Simulation summary

Calculations on rhombohedral Bi$_{3}$Sb (R3m) with rev-vdW-DF2 yield a cell volume V (hexagonal axes, 12 atoms) of 417.7 Å³ and a volume per atom of 34.81 Å³.

With r2SCAN meta-GGA, we obtain for Li5SbSe (P63/mmc) a unit-cell volume (14 atoms) of 269.9 Å³.

With PET-OMAD-S (machine-learned potential), we obtain for CdZnSe2 (Pmc21) a unit cell volume of 201.0 Å³ and a number of formula units Z of 2.

With PET-MAD-S 1.6+D3(BJ) (machine-learned potential), we obtain for Sc$_{2}$CF$_{2}$ MXene a unit cell volume (5 atoms) of 61.81 Å³ and a volume per atom of 12.36 Å³.

Calculations on monoclinic Cs$_{2}$Al$_{2}$O$_{3}$(O$_{2}$) (C2/m) with r2SCAN+rVV10 yield a unit-cell volume of 304.9 Å³, a number of atoms in the cell of 18 and a volume per atom of 16.94 Å³.

Calculations on KSi2N3 (Cmc21) with r2SCAN meta-GGA yield a conventional cell volume (24 atoms) of 268.6 Å³.

Calculations on monoclinic Cs$_{2}$MnO$_{3}$ (C2) with r2SCAN+U yield a unit-cell volume (24 atoms) of 535.2 Å³.

With SevenNet-0 (machine-learned potential), we obtain for NbNi8 (I4/mmm) a unit cell volume of 205.5 Å³ and a number of formula units Z of 2.

With PET-OMat-S (machine-learned potential), we obtain for triclinic SrCaTeO$_{5}$ (P1) a cell volume of 130.6 Å³ and a number of formula units Z of 1.

Calculations on monoclinic CaCdV$_{2}$O$_{7}$ (C2) with MACE-MPA-0 (machine-learned potential) yield a volume of the conventional unit cell of 334.7 Å³ and a number of atoms in the cell of 22.

With r2SCAN meta-GGA, we obtain for tetragonal MgBeSi$_{2}$N$_{4}$ (I$\bar{4}$) a unit cell volume (Z = 2) of 151.2 Å³.

Calculations on tetragonal InAl$_{3}$P$_{4}$ (P$\bar{4}$m2) with GFN1-xTB (tight binding) yield a unit cell volume of 181.7 Å³ and a number of formula units Z of 1.

Calculations on monoclinic Zn$_{7}$Ni$_{8}$CrO$_{16}$ (C2/m) with HSE06 hybrid DFT yield a volume of the conventional unit cell of 608.0 Å³ and a number of atoms in the cell of 64.

With PET-MAD-S 1.6 (machine-learned potential), we obtain for NaCl-type stannous sulfide a unit cell volume (8 atoms) of 197.9 Å³ and a volume per atom of 24.74 Å³.

With r2SCAN meta-GGA, we obtain for cubic Au$_{3}$Cu (Pm$\bar{3}$m) a conventional cell volume of 64.65 Å³ and a number of atoms in the cell of 4.

Calculations on BaCd2 (Imma) with r2SCAN+rVV10 yield a volume of the unit cell of 371.6 Å³, a number of atoms in the cell of 12 and a volume per atom of 30.97 Å³.

Calculations on tetragonal TiMoN (I4$_{1}$md) with DFT (PBEsol) yield a cell volume V (Z = 4) of 141.6 Å³ and a volume per atom of 11.80 Å³.

With r2SCAN+rVV10, we obtain for tetragonal Ba$_{5}$In$_{2}$Sn (I4/mcm) a unit cell volume (32 atoms) of 1392 Å³.

With r2SCAN+rVV10, we obtain for AgNiSb2 (P-3m1) a unit-cell volume of 80.98 Å³ and a number of formula units Z of 1.

With r2SCAN+rVV10, we obtain for tetragonal LiAg (P4/mmm) a unit cell volume (Z = 1) of 30.50 Å³.

With r2SCAN meta-GGA, we obtain for orthorhombic CaIrZn$_{2}$ (Cmcm) a unit-cell volume (Z = 4) of 302.4 Å³.

With RPBE, we obtain for orthorhombic CoCu (Pmmn) a unit cell volume of 47.44 Å³ and a number of atoms in the cell of 4.

With HISS, we obtain for hexagonal Hf$_{4}$AlAsN$_{2}$ (P$\bar{6}$m2) a volume of the conventional unit cell of 122.9 Å³ and a number of atoms in the cell of 8.

With r2SCAN meta-GGA, we obtain for Be2SiC2 (P42/nmc) a unit-cell volume of 82.00 Å³, a number of atoms in the cell of 10 and a volume per atom of 8.200 Å³.